Simulation summary

## Hg2As3Br (space group #15)
r2SCAN + SOC results
remark: The undoped crystal's own electrons and holes change the coefficient by 10 μV/K or more up to 10¹⁸ per cm³ at 900 K, and the second set's often at heavier doping and lower temperature too. Those values hang on the gap, and on giving electrons and holes the same relaxation time. r2SCAN usually makes a gap too narrow. HSE06 gives these bands a gap of 1.45 eV
intrinsic carrier concentration at 600 K: 1.1e+15 per cm³
intrinsic carrier concentration at 900 K: 1.1e+17 per cm³